We ran LAK on Hf3 O8 Zr1 [#21] and found that its unit cell volume is 341.0 Å³ and its number of formula units Z is 2. We ran r2SCAN+rVV10 on As3Se4 [R-3m] and found that its unit cell volume (hexagonal axes) is 477.1 Å³ and its number of formula units Z is 3. When Sr₃V₂O₈ (strontium orthovanadate) [#166] is calculated with r2SCAN, the unit cell volume (hexagonal axes) is 551.2 Å³, the number of atoms in the cell is 39 and the volume per atom is 14.13 Å³. When Hf5 N8 Nb1 Sc2 [#194] is calculated with r2SCAN, the unit cell volume (Z = 2) is 364.2 Å³. When Ba1 Sc2 Se4 [#62] is calculated with r2SCAN+rVV10, the unit cell volume is 717.4 Å³ and the number of formula units Z is 4. When B2 Be2 O5 [#60] is calculated with r2SCAN, the unit cell volume is 361.8 Å³ and the number of atoms in the cell is 36. When Ag1 Cu2 Ni1 [#119] is calculated with vdW-DF, the unit cell volume (Z = 2) is 112.1 Å³ and the volume per atom is 14.01 Å³. We ran PBE on Ag1 Ir1 [#65] and found that its unit cell volume is 64.02 Å³ and its number of formula units Z is 2. When gamma-tantalum oxynitride is calculated with r2SCAN, the unit cell volume is 323.0 Å³ and the number of formula units Z is 8. We ran GFN1-xTB (tight binding) on In2Ga5P7 [R3m] and found that its unit cell volume (hexagonal axes, Z = 3) is 977.1 Å³ and its volume per atom is 23.27 Å³. We ran PBEsol on O6 Sc1 Sr2 V1 [#123] and found that its unit cell volume is 122.0 Å³ and its number of formula units Z is 1. When In3 N4 Y1 [#215] is calculated with PET-MAD-S 1.6 (machine-learned potential), the unit cell volume is 130.6 Å³ and the number of atoms in the cell is 8. When SrCaNb2O6 [P4/mmm] is calculated with LDA, the unit cell volume is 125.2 Å³ and the number of formula units Z is 1. When CeTeH [P63/mmc] is calculated with r2SCAN, the unit cell volume (Z = 2) is 132.9 Å³. We ran r2SCAN on In2 Pt1 Rh1 Ti2 [#187] and found that its unit cell volume is 101.6 Å³ and its number of atoms in the cell is 6. We ran MACE-MPA-0+D3(BJ) (machine-learned potential) on Cd1 Se3 Zn2 [#9] and found that its unit cell volume is 591.6 Å³ and its number of atoms in the cell is 24. When Cu1 Pb1 Sm1 [#186] is calculated with r2SCAN, the unit cell volume is 139.6 Å³ and the number of atoms in the cell is 6. We ran r2SCAN on Al6 O10 [#2] and found that its unit cell volume is 410.9 Å³, its number of formula units Z is 3 and its volume per atom is 8.560 Å³. When σ-Ta₂Al is calculated with r2SCAN, the unit cell volume is 509.7 Å³, the number of formula units Z is 10 and the volume per atom is 16.99 Å³. We ran PBEsol on chalcopyrite NaPN₂ and found that its unit cell volume (Z = 4) is 173.7 Å³ and its volume per atom is 10.86 Å³. When In6 N1 P5 [#21] is calculated with PBEsol, the unit cell volume is 572.2 Å³, the number of formula units Z is 2 and the volume per atom is 23.84 Å³. When CdB₂O₄ (cadmium metaborate) [#66] is calculated with r2SCAN+D3(BJ), the unit cell volume (Z = 4) is 259.9 Å³. We ran r2SCAN on Cu1 Lu1 Sb2 [#129] and found that its unit cell volume (Z = 2) is 176.4 Å³ and its volume per atom is 22.05 Å³. We ran r2SCAN on Co2 Ga1 Hf1 [#225] and found that its unit cell volume is 218.2 Å³ and its number of formula units Z is 4. When C1 Ga1 Hf2 [#166] is calculated with HISS, the unit cell volume (hexagonal axes) is 193.2 Å³ and the number of atoms in the cell is 12. We ran r2SCAN+rVV10 on GaAs (gallium arsenide) [#136] and found that its unit cell volume (Z = 4) is 189.9 Å³. When Cl5 Cs2 Cu1 Pd1 [#123] is calculated with r2SCAN+rVV10, the unit cell volume (Z = 1) is 238.0 Å³. We ran r2SCAN on C1 Ti3 [#60] and found that its unit cell volume is 461.4 Å³ and its number of formula units Z is 8. When Cs4 Ni1 Sn4 [#15] is calculated with r2SCAN, the unit cell volume is 1500 Å³ and the number of formula units Z is 4. We ran rev-vdW-DF2 on Ge1 Li1 Sr2 [#160] and found that its unit cell volume (hexagonal axes, 12 atoms) is 413.5 Å³. We ran r2SCAN on C11b rhenium disilicide and found that its unit cell volume is 78.30 Å³, its number of atoms in the cell is 6 and its volume per atom is 13.05 Å³. We ran SevenNet-l3i5 (machine-learned potential) on Ge2 Si3 Sn2 [#160] and found that its unit cell volume (hexagonal axes, Z = 6) is 1061 Å³ and its volume per atom is 25.27 Å³.